First-principles data

## MoSmO₄Cl (C2/m, #12), at 300 K
r2SCAN results
phonon thermal conductivity: 1.9 W/m-K
κ_L (isotopically pure): 1.9 W/m-K
phonon thermal conductivity κ_ph in grains of size 100 nm: 1.6 W/m-K
lattice thermal diffusivity: 1.1 mm²/s
isochoric volumetric heat capacity: 1.81 MJ/(m³ K)
heat-capacity-weighted anharmonic linewidth (% of frequency): 4.3

## CsGdZnTe3 (Cmcm), at 300 K
r2SCAN+rVV10 results
phonon thermal conductivity: 1.1 W/m-K
κ_L (isotopically pure): 1.1 W/m-K
phonon thermal conductivity κ_ph in grains of size 100 nm: 0.87 W/m-K
lattice thermal diffusivity: 0.94 mm²/s
isochoric volumetric heat capacity: 1.13 MJ/(m³ K)
heat-capacity-weighted anharmonic linewidth (% of frequency): 2.4

## double perovskite NbAlCa₂O₆, at 300 K
r2SCAN results
κ_L along a: 6.6 W/m-K
b-direction phonon thermal conductivity k_ph: 6.3 W/m-K
c-axis phonon thermal conductivity k_ph: 6.6 W/m-K

## PtMg₂Ag₃O₆ (C2/m, #12), at 300 K
r2SCAN results
remark: metallic, and in good metals electrons carry most of the heat; the lattice part leaves out scattering by electrons, so may be too high
κ_L along a: 12 W/m-K
b-direction phonon thermal conductivity k_ph: 11 W/m-K
c-axis phonon thermal conductivity k_ph: 23 W/m-K

## PbFCl-type LaSF, at 300 K
r2SCAN results
κ_L along a: 4.8 W/m-K
b-direction phonon thermal conductivity k_ph: 4.8 W/m-K
c-axis phonon thermal conductivity k_ph: 4.5 W/m-K

## beta-CrO₂H (Pmn2₁, #31), at 300 K
r2SCAN+U results
κ_L along a: 64 W/m-K
b-direction phonon thermal conductivity k_ph: 40 W/m-K
c-axis phonon thermal conductivity k_ph: 49 W/m-K

## AlGa₃N₄ (Pm, #6), at 300 K
r2SCAN results
phonon thermal conductivity: 140 W/m-K
κ_L (isotopically pure): 150 W/m-K
phonon thermal conductivity κ_ph in grains of size 100 nm: 33 W/m-K
lattice thermal diffusivity: 56 mm²/s
isochoric volumetric heat capacity: 2.52 MJ/(m³ K)
heat-capacity-weighted anharmonic linewidth (% of frequency): 0.30

## Sc₂CaSe₄ (P2/m, #10), at 600 K
r2SCAN+rVV10 results
phonon thermal conductivity: 2.9 W/m-K
κ_L (isotopically pure): 3.0 W/m-K
phonon thermal conductivity κ_ph in grains of size 100 nm: 2.4 W/m-K
lattice thermal diffusivity: 1.8 mm²/s
isochoric volumetric heat capacity: 1.63 MJ/(m³ K)
heat-capacity-weighted anharmonic linewidth (% of frequency): 2.9

## Y₃O₄Br (Cmcm, #63), at 600 K
r2SCAN results
phonon thermal conductivity: 3.1 W/m-K
κ_L (isotopically pure): 3.1 W/m-K
phonon thermal conductivity κ_ph in grains of size 100 nm: 2.6 W/m-K
lattice thermal diffusivity: 1.4 mm²/s
isochoric volumetric heat capacity: 2.27 MJ/(m³ K)
heat-capacity-weighted anharmonic linewidth (% of frequency): 3.3

## SnAlAgSe₄ (I-4, #82), at 600 K
r2SCAN+rVV10 results
κ_L along a: 0.90 W/m-K
b-direction phonon thermal conductivity k_ph: 0.90 W/m-K
c-axis phonon thermal conductivity k_ph: 0.96 W/m-K

## CuCa₂O₂F₂ (I4/mmm, #139), at 600 K
r2SCAN results
phonon thermal conductivity: 3.8 W/m-K
κ_L (isotopically pure): 3.8 W/m-K
phonon thermal conductivity κ_ph in grains of size 100 nm: 3.3 W/m-K
lattice thermal diffusivity: 1.2 mm²/s
isochoric volumetric heat capacity: 3.20 MJ/(m³ K)
heat-capacity-weighted anharmonic linewidth (% of frequency): 7.0

## Y₃SbO₇ (P-1, #2), at 300 K
r2SCAN results
κ_L along a: 4.7 W/m-K
b-direction phonon thermal conductivity k_ph: 3.9 W/m-K
c-axis phonon thermal conductivity k_ph: 4.9 W/m-K